[r²SCAN with HSE06 band edges] monoclinic Sr2RhSbO6 (space group P21/c), antisite Rh on the Sr sublattice, in the growth that favours it most: formation energy with Fermi level at valence band top (charge +1) = 1.96 eV, formation energy with Fermi level at valence band top (charge 0) = 3.29 eV, formation energy with Fermi level at valence band top (charge -1) = 6.09 eV
[r²SCAN with HSE06 band edges] Ba4Ti3O10 (space group Fmm2), interstitial O, in the growth that favours it most: formation energy with Fermi level at valence band top (charge -2) = 6.48 eV
[r²SCAN with HSE06 band edges] In3PO4 (space group P63), interstitial H, in the growth that favours it most: formation energy with Fermi level at valence band top (charge +1) = 1.04 eV, formation energy with Fermi level at valence band top (charge 0) = 1.68 eV, formation energy with Fermi level at valence band top (charge -1) = 2.08 eV
[r²SCAN with HSE06 band edges] cubic Ni2Sc2O7 (space group Fd-3m), Ni-site vacancy, in equilibrium with the phases into which the crystal would decompose: formation energy with Fermi level at valence band top (charge +3) = 2.50 eV, formation energy with Fermi level at valence band top (charge +1) = 4.06 eV, formation energy with Fermi level at valence band top (charge 0) = 5.07 eV, formation energy with Fermi level at valence band top (charge -1) = 6.41 eV, formation energy with Fermi level at valence band top (charge -2) = 8.80 eV, formation energy with Fermi level at valence band top (charge -3) = 10.90 eV
[r²SCAN with HSE06 band edges] rhombohedral LaAlO3 (space group R-3c), La-site vacancy, in the growth that favours it most: formation energy with Fermi level at valence band top (charge +1) = 5.84 eV, formation energy with Fermi level at valence band top (charge -2) = 7.02 eV, formation energy with Fermi level at valence band top (charge -3) = 8.28 eV
[r²SCAN with HSE06 band edges] cubic NbRhGe (space group F-43m), substitutional In on the Ge site, in the growth that favours it most: formation energy with Fermi level at valence band top (charge 0) = 1.54 eV, formation energy with Fermi level at valence band top (charge -1) = 1.55 eV
[r²SCAN with HSE06 band edges] monoclinic GaVO4 (space group C2/m), substitutional Cl on the O site, site 4i at 0.14 0 1.0, in the growth that favours it most (remark: further charges may be stable): formation energy with Fermi level at valence band top (charge +1) = -0.60 eV, formation energy with Fermi level at valence band top (charge 0) = 1.89 eV
[r²SCAN with HSE06 band edges] stannite Cu2CdSnSe4 (space group I-42m), Sn vacancy, in the growth that favours it most: formation energy with Fermi level at valence band top (charge +2) = 2.24 eV, formation energy with Fermi level at valence band top (charge +1) = 2.57 eV
[r²SCAN with HSE06 band edges] zircon-type CeSiO4, Ce-site vacancy, in the growth that favours it most: formation energy with Fermi level at valence band top (charge +2) = 8.68 eV, formation energy with Fermi level at valence band top (charge 0) = 9.43 eV, formation energy with Fermi level at valence band top (charge -1) = 10.76 eV, formation energy with Fermi level at valence band top (charge -2) = 11.84 eV, formation energy with Fermi level at valence band top (charge -4) = 14.59 eV
[r²SCAN with HSE06 band edges] orthorhombic PbB4O7 (space group Pmn21), B-site vacancy, site 4b at 0.25 0.82 0.97, in the growth that favours it most (remark: further charges may be stable): formation energy with Fermi level at valence band top (charge -3) = 8.97 eV
[r²SCAN with HSE06 band edges] ZnInAlO4 (space group Cmcm), In on Zn's site, in the growth that favours it most: formation energy with Fermi level at valence band top (charge +1) = -2.12 eV, formation energy with Fermi level at valence band top (charge 0) = 1.18 eV
[r²SCAN with HSE06 band edges] triclinic La2Si2O7 (space group P1), substitutional As on the Si site, site 1a at 0.46 0.87 0.05, in the growth that favours it most: formation energy with Fermi level at valence band top (charge +1) = -2.39 eV, formation energy with Fermi level at valence band top (charge 0) = 1.70 eV, formation energy with Fermi level at valence band top (charge -1) = 4.62 eV, formation energy with Fermi level at valence band top (charge -2) = 10.63 eV, formation energy with Fermi level at valence band top (charge -3) = 16.27 eV
[r²SCAN with HSE06 band edges] orthorhombic MgZn2O3 (space group Imm2), Mg-site vacancy, in the growth that favours it most (remark: further charges may be stable): formation energy with Fermi level at valence band top (charge +2) = 3.52 eV, formation energy with Fermi level at valence band top (charge -1) = 5.34 eV, formation energy with Fermi level at valence band top (charge -2) = 7.50 eV
[r²SCAN with HSE06 band edges] wurtzite GaAs (space group P63mc), interstitial Ga, in the growth that favours it most (remark: further charges may be stable): formation energy with Fermi level at valence band top (charge +1) = 1.63 eV, formation energy with Fermi level at valence band top (charge 0) = 2.96 eV
[r²SCAN with HSE06 band edges] monoclinic Sr3Al2P4 (space group C2/c), antisite P on the Al sublattice, in the growth that favours it most (remark: further charges may be stable): formation energy with Fermi level at valence band top (charge +2) = -0.20 eV, formation energy with Fermi level at valence band top (charge +1) = 0.63 eV, formation energy with Fermi level at valence band top (charge 0) = 1.38 eV, formation energy with Fermi level at valence band top (charge -1) = 3.08 eV, formation energy with Fermi level at valence band top (charge -2) = 4.62 eV
[r²SCAN+rVV10 with HSE06 band edges] ThNI (space group P4/nmm), interstitial N, in the growth that favours it most: formation energy with Fermi level at valence band top (charge +1) = 2.70 eV, formation energy with Fermi level at valence band top (charge 0) = 4.02 eV, formation energy with Fermi level at valence band top (charge -1) = 5.37 eV, formation energy with Fermi level at valence band top (charge -2) = 9.10 eV
[r²SCAN+rVV10 with HSE06 band edges] trigonal SbI3, substitutional Al on the Sb site, in equilibrium with the phases into which the crystal would decompose (remark: further charges may be stable): formation energy with Fermi level at valence band top (charge 0) = 0.28 eV, formation energy with Fermi level at valence band top (charge -1) = 2.61 eV, formation energy with Fermi level at valence band top (charge -2) = 5.09 eV
[r²SCAN with HSE06 band edges] tetragonal SiS2 (space group I-42d), O on S's site, in the growth that favours it most: formation energy with Fermi level at valence band top (charge +1) = 0.31 eV, formation energy with Fermi level at valence band top (charge 0) = 0.51 eV, formation energy with Fermi level at valence band top (charge -1) = 4.85 eV
[r²SCAN with HSE06 band edges] TbTaO4 (space group C2/c), Ta vacancy, in the growth that favours it most: formation energy with Fermi level at valence band top (charge -5) = 17.70 eV
[r²SCAN+rVV10 with HSE06 band edges] monoclinic ZnSnSbAs (space group Cc), H interstitial, in the growth that favours it most (remark: further charges may be stable): formation energy with Fermi level at valence band top (charge +1) = 1.41 eV, formation energy with Fermi level at valence band top (charge -1) = 2.27 eV
[r²SCAN+rVV10 with HSE06 band edges] TlLuTe2 (space group R-3m), Mg on Lu's site, in the growth that favours it most (remark: Its formation energy is below zero at every Fermi level, so either the crystal takes up this defect in bulk, or a competing phase that would limit it isn't listed): formation energy with Fermi level at valence band top (charge 0) = -0.24 eV, formation energy with Fermi level at valence band top (charge -1) = -0.23 eV
[r²SCAN with HSE06 band edges] orthorhombic CaB4S7 (space group Pmn21), substitutional Fe on the Ca site, in the growth that favours it most: formation energy with Fermi level at valence band top (charge +1) = 0.61 eV, formation energy with Fermi level at valence band top (charge 0) = 1.12 eV, formation energy with Fermi level at valence band top (charge -1) = 3.59 eV, formation energy with Fermi level at valence band top (charge -2) = 7.38 eV
[r²SCAN with HSE06 band edges] BaSr2MgSi2O8 (space group P-3m1), F on O's site, site 2d at 1/3 2/3 1.0, in the growth that favours it most: formation energy with Fermi level at valence band top (charge +1) = -3.06 eV, formation energy with Fermi level at valence band top (charge 0) = 2.69 eV, formation energy with Fermi level at valence band top (charge -1) = 7.35 eV
[r²SCAN with HSE06 band edges] orthorhombic AgZnPS4 (space group Pna21), antisite Zn on the S sublattice, site 4a at 0.11 0.75 0.33, in the growth that favours it most: formation energy with Fermi level at valence band top (charge +4) = 1.42 eV, formation energy with Fermi level at valence band top (charge +3) = 1.16 eV, formation energy with Fermi level at valence band top (charge +2) = 0.89 eV, formation energy with Fermi level at valence band top (charge +1) = 1.95 eV, formation energy with Fermi level at valence band top (charge 0) = 3.25 eV, formation energy with Fermi level at valence band top (charge -1) = 5.49 eV